[r²SCAN] SrPtSi (F-43m, cubic): net spin moment = 0.00 μB per atom